hexagonal Ti₄GaSbN₂ (P6̄m2) was studied in r2SCAN, where its states at the Fermi level equals 0.79 per eV per atom.
pyrochlore Ca₂Ir₂O₇ was studied in r2SCAN, where its states at the Fermi level equals 0.44 per eV per atom.
Within r2SCAN, orthorhombic NbNiRuIr (Pmmm) is found to have a states at the Fermi level of 0.57 per eV per atom.
Au6GaGe (P-1) was studied in r2SCAN, where its states at the Fermi level equals 0.32 per eV per atom.
Within r2SCAN, orthorhombic TmAu₃ (Pmmn) is found to have a states at the Fermi level of 0.32 per eV per atom.
monoclinic AuRhSe₄ (P2/m) was studied in r2SCAN, where its states at the Fermi level equals 0.017 per eV per atom.
tetragonal SrPa₂Cl₁₁ (I4/mcm) was studied in r2SCAN+rVV10, where its states at the Fermi level equals 0.80 per eV per atom.
TiP4 (C2/c) was studied in r2SCAN, where its states at the Fermi level equals 0.36 per eV per atom.
Within r2SCAN, SrGa2Al2 (P4/nmm) is found to have a states at the Fermi level of 0.19 per eV per atom.
tetragonal SrBi (P4/mmm) was studied in r2SCAN+rVV10, where its states at the Fermi level equals 0.50 per eV per atom.
orthorhombic Sr₃Au₂In₃ (Cmcm) was studied in r2SCAN, where its states at the Fermi level equals 0.67 per eV per atom.
tetragonal Ti₅Rh₄Zn (P4/mmm) was studied in r2SCAN, where its states at the Fermi level equals 1.07 per eV per atom.
Within r2SCAN, Mg6Pd2Pt (P-3m1) is found to have a states at the Fermi level of 0.34 per eV per atom.
tetragonal ZrNbAs (I4/mmm) was studied in r2SCAN, where its states at the Fermi level equals 0.49 per eV per atom.
orthorhombic Fe₃Co₅ (Fmmm) was studied in r2SCAN, where its states at the Fermi level equals 0.58 per eV per atom.
Within r2SCAN, ScZr2Ti2 (P4/mbm) is found to have a states at the Fermi level of 1.20 per eV per atom.